{"formula": "SrCa₂As₂", "sg": "P3̄m1", "xc": "GW (G₀W₀@r2SCAN)", "calculated Eg^dir [eV]": 2.78, "QP weight at the VBM": 0.76, "spectral weight of the quasiparticle peak at the CBM": 0.78, "calculated band gap including spin-orbit coupling [eV]": 2.65, "calculated direct band gap with SOC [eV]": 2.76}
{"formula": "TiCoSi", "sg": "Pnma", "xc": "LDA", "average DOS within approximately ±0.4 eV of the Fermi level [states/eV per atom]": 0.766}
{"formula": "KHgCl₃", "sg": "Pm3̄m", "xc": "HSE06", "lowest optical phonon frequency at Γ (imaginary shown as negative) [cm-1]": -43.89}
{"formula": "ScRhIrSi₂", "sg": "I4̄m2", "case": "neutral Si vacancy (V_Si), Si-rich limit", "xc": "r2SCAN", "formation energy [eV]": 3.3}
{"formula": "Ti₃GaC", "sg": "Cmmm", "xc": "r2SCAN", "EFG tensor eigenvalue Vzz for Ga [×10²¹ V/m²]": 3.84, "η of the EFG at Ga": 0.16, "abs(CQ) for Ga [MHz]": 15.9, "highest Ga NQR frequency [MHz]": 7.98, "EFG tensor eigenvalue Vzz for C [×10²¹ V/m²]": -0.39, "η of the EFG at C": 0.86}
{"formula": "TaNb5Sn2", "sg": "P-4m2", "xc": "r2SCAN", "imaginary dielectric function ε2 (interband only) at 3 eV": 20, "imaginary dielectric function ε2 (interband only) at 5 eV": 9.6}
{"formula": "C₂₄H₂₃NO₅S", "sg": "P1", "xc": "r2SCAN+rVV10 shifted to the HSE06 gap", "long-wavelength limit of the optical refractive index n∞": 1.78, "optical dielectric constant": 3.15, "n(589 nm)": 1.83, "birefringence in the long-wavelength limit": 0.303, "birefringence at 589 nm": 0.362, "Abbe no.": 16}
{"formula": "W₂C", "sg": "P4/nmm", "xc": "revTPSS", "net magnetic moment μ [μB/atom]": 0.0}
{"formula": "Sr₁₀TiRu₄O₂₀", "sg": "I4/mmm", "xc": "r2SCAN", "mean Sr Bader volume [Å3]": 16.3, "mean Ti Bader volume [Å3]": 6.7, "mean Ru Bader volume [Å3]": 10.2, "mean O Bader volume [Å3]": 13.4}
{"formula": "Sc₄ZrCu", "sg": "P4/mmm", "xc": "r2SCAN", "⟨q_Bader⟩(Sc) [e]": 0.92, "⟨q_Bader⟩(Zr) [e]": -1.56, "⟨q_Bader⟩(Cu) [e]": -2.14}
{"formula": "TeSe₅", "sg": "C2", "xc": "r2SCAN and r2SCAN+rVV10", "remark": "signs depend on the cell's orientation", "Pockels coefficient r52 [pm/V]": 0.65, "Pockels coefficient r41 [pm/V]": 0.28}
{"formula": "pyrolusite (MnO₂)", "xc": "r2SCAN+U shifted to the HSE06 gap", "refractive index perpendicular to the c axis at 589 nm": 3.19, "refractive index along the c axis at 589 nm": 3.17, "measured": "refractive index 2.4 (pyrolusite, at 589 nm)"}
{"formula": "CoSnF₄", "sg": "P1̄", "xc": "r2SCAN+U", "net magnetic moment μ [μB/atom]": 0.0}
{"formula": "Sc₃Mn₃Al₇Si₅", "sg": "P6₃/mmc", "xc": "r2SCAN", "abs(CQ) for Mn [MHz]": 29.0, "highest Mn NQR frequency [MHz]": 8.23}
{"formula": "HoNiSb₂", "sg": "P4/nmm", "xc": "r2SCAN", "worst-axis ρ0λ [×10⁻¹⁶ Ω m²]": 35.3}
{"formula": "SrInSe2", "sg": "P1", "xc": "r2SCAN+rVV10", "formation energy per atom [eV/atom]": -1.4}